Computed values

We ran r²SCAN on BaAu2GaAl (space group I-4m2) and found that its states at the Fermi level per eV per atom of its element (Ba 5d) is 0.64, its states at the Fermi level per eV per atom of its element (Au 5d) is 0.11, its states at the Fermi level per eV per atom of its element (Ga 4s) is 0.049, its states at the Fermi level per eV per atom of its element (Ga 4p) is 0.70 and its states at the Fermi level per eV per atom of its element (Al 3p) is 0.66.
When Ca2Ru12P7 (space group P-6) is calculated with r²SCAN, the states at the Fermi level per eV per atom of its element (Ca 3d) is 0.25, the states at the Fermi level per eV per atom of its element (Ru 4d) is 0.67 and the states at the Fermi level per eV per atom of its element (P 3p) is 0.12.
We ran r²SCAN on CuGaAl (space group F-43m) and found that its states at the Fermi level per eV per atom of its element (Cu 3d) is 0.053, its states at the Fermi level per eV per atom of its element (Ga 4s) is 0.039, its states at the Fermi level per eV per atom of its element (Ga 4p) is 0.33 and its states at the Fermi level per eV per atom of its element (Al 3p) is 0.24.
We ran r²SCAN on Ca4Ni3C4N (space group C2/m) and found that its states at the Fermi level per eV per atom of its element (Ca 3d) is 0.33, its states at the Fermi level per eV per atom of its element (Ni 3d) is 0.29, its states at the Fermi level per eV per atom of its element (C 2p) is 0.18 and its states at the Fermi level per eV per atom of its element (N 2p) is 0.17.
We ran r²SCAN on LaPtIn2 (space group Cmcm) and found that its states at the Fermi level per eV per atom of its element (La 5d) is 0.72, its states at the Fermi level per eV per atom of its element (La 4f) is 0.096, its states at the Fermi level per eV per atom of its element (Pt 5d) is 0.25, its states at the Fermi level per eV per atom of its element (In 5s) is 0.040 and its states at the Fermi level per eV per atom of its element (In 5p) is 0.45.
We ran r²SCAN on Pt12In3Sb (space group P4/mmm) and found that its states at the Fermi level per eV per atom of its element (Pt 5d) is 0.65, its states at the Fermi level per eV per atom of its element (In 5s) is 0.12, its states at the Fermi level per eV per atom of its element (In 5p) is 0.057, its states at the Fermi level per eV per atom of its element (Sb 5s) is 0.008 and its states at the Fermi level per eV per atom of its element (Sb 5p) is 0.061.
When BaPdPtSn (space group R3m) is calculated with r²SCAN, the states at the Fermi level per eV per atom of its element (Ba 5d) is 0.41, the states at the Fermi level per eV per atom of its element (Pd 4d) is 0.27, the states at the Fermi level per eV per atom of its element (Pt 5d) is 0.35, the states at the Fermi level per eV per atom of its element (Sn 5s) is 0.040 and the states at the Fermi level per eV per atom of its element (Sn 5p) is 0.81.
When NbCoRuZn (space group F-43m) is calculated with r²SCAN, the states at the Fermi level per eV per atom of its element (Nb 4d) is 0.20, the states at the Fermi level per eV per atom of its element (Co 3d) is 0.24, the states at the Fermi level per eV per atom of its element (Ru 4d) is 0.18 and the states at the Fermi level per eV per atom of its element (Zn 3d) is 0.007.
When MgHfRhPt (space group F-43m) is calculated with r²SCAN, the states at the Fermi level per eV per atom of its element (Hf 5d) is 0.55, the states at the Fermi level per eV per atom of its element (Rh 4d) is 0.73 and the states at the Fermi level per eV per atom of its element (Pt 5d) is 0.37.
When Ag2Pd3Te8 (space group C2/m) is calculated with r²SCAN+rVV10, the states at the Fermi level per eV per atom of its element (Ag 4d) is 0.11, the states at the Fermi level per eV per atom of its element (Pd 4d) is 0.32, the states at the Fermi level per eV per atom of its element (Te 5s) is 0.027 and the states at the Fermi level per eV per atom of its element (Te 5p) is 0.50.
When Hf2Ti4Sn3C3 (space group C2/c) is calculated with r²SCAN, the states at the Fermi level per eV per atom of its element (Hf 5d) is 0.45, the states at the Fermi level per eV per atom of its element (Ti 3d) is 0.77, the states at the Fermi level per eV per atom of its element (Sn 5s) is 0.022, the states at the Fermi level per eV per atom of its element (Sn 5p) is 0.21 and the states at the Fermi level per eV per atom of its element (C 2p) is 0.051.
When Nb3CP (space group Cmcm) is calculated with r²SCAN, the states at the Fermi level per eV per atom of its element (Nb 4d) is 0.76, the states at the Fermi level per eV per atom of its element (C 2p) is 0.14 and the states at the Fermi level per eV per atom of its element (P 3p) is 0.11.
When Cu5ZnGe (space group Cmmm) is calculated with r²SCAN, the states at the Fermi level per eV per atom of its element (Cu 3d) is 0.097, the states at the Fermi level per eV per atom of its element (Zn 3d) is 0.006, the states at the Fermi level per eV per atom of its element (Ge 4s) is 0.041 and the states at the Fermi level per eV per atom of its element (Ge 4p) is 0.57.
We ran r²SCAN on Mg5Pd2 (space group Ibam) and found that its states at the Fermi level per eV per atom of its element (Pd 4d) is 0.10.
We ran r²SCAN on HfZr2Sb3 (space group Cmcm) and found that its states at the Fermi level per eV per atom of its element (Hf 5d) is 1.11, its states at the Fermi level per eV per atom of its element (Zr 4d) is 1.00, its states at the Fermi level per eV per atom of its element (Sb 5s) is 0.010 and its states at the Fermi level per eV per atom of its element (Sb 5p) is 0.16.
When Ca5Pu3N8 (space group R-3m) is calculated with r²SCAN, the states at the Fermi level per eV per atom of its element (Ca 3d) is 0.024, the states at the Fermi level per eV per atom of its element (Pu 6d) is 0.029, the states at the Fermi level per eV per atom of its element (Pu 5f) is 0.58 and the states at the Fermi level per eV per atom of its element (N 2p) is 0.038.
We ran r²SCAN on Ca2Pd4Sn3Bi (space group P-4m2) and found that its states at the Fermi level per eV per atom of its element (Ca 3d) is 0.35, its states at the Fermi level per eV per atom of its element (Pd 4d) is 0.26, its states at the Fermi level per eV per atom of its element (Sn 5s) is 0.063, its states at the Fermi level per eV per atom of its element (Sn 5p) is 0.62, its states at the Fermi level per eV per atom of its element (Bi 6s) is 0.090 and its states at the Fermi level per eV per atom of its element (Bi 6p) is 0.35.
We ran r²SCAN on Pd5AlSn (space group P4/mmm) and found that its states at the Fermi level per eV per atom of its element (Pd 4d) is 0.20, its states at the Fermi level per eV per atom of its element (Al 3p) is 0.15, its states at the Fermi level per eV per atom of its element (Sn 5s) is 0.042 and its states at the Fermi level per eV per atom of its element (Sn 5p) is 0.39.
We ran r²SCAN on Y4RuAu3 (space group P4/mmm) and found that its states at the Fermi level per eV per atom of its element (Y 4d) is 0.62, its states at the Fermi level per eV per atom of its element (Ru 4d) is 0.45 and its states at the Fermi level per eV per atom of its element (Au 5d) is 0.096.
When Rh3IrCu (space group P-1) is calculated with r²SCAN, the states at the Fermi level per eV per atom of its element (Rh 4d) is 1.21, the states at the Fermi level per eV per atom of its element (Ir 5d) is 1.04 and the states at the Fermi level per eV per atom of its element (Cu 3d) is 0.39.
When Ca3Pd2Si4 (space group C2/m) is calculated with r²SCAN, the states at the Fermi level per eV per atom of its element (Ca 3d) is 0.38, the states at the Fermi level per eV per atom of its element (Pd 4d) is 0.30 and the states at the Fermi level per eV per atom of its element (Si 3p) is 0.51.
We ran r²SCAN+rVV10 on ZnSiP (space group Cm) and found that its states at the Fermi level per eV per atom of its element (Zn 3d) is 0.002, its states at the Fermi level per eV per atom of its element (Si 3p) is 0.027 and its states at the Fermi level per eV per atom of its element (P 3p) is 0.027.
We ran r²SCAN on Ta3V3Pt2 (space group Pmm2) and found that its states at the Fermi level per eV per atom of its element (Ta 5d) is 0.46, its states at the Fermi level per eV per atom of its element (V 3d) is 0.99 and its states at the Fermi level per eV per atom of its element (Pt 5d) is 0.25.
We ran r²SCAN on Ba2AuSi3 (space group Fddd) and found that its states at the Fermi level per eV per atom of its element (Ba 5d) is 0.18, its states at the Fermi level per eV per atom of its element (Au 5d) is 0.030 and its states at the Fermi level per eV per atom of its element (Si 3p) is 0.14.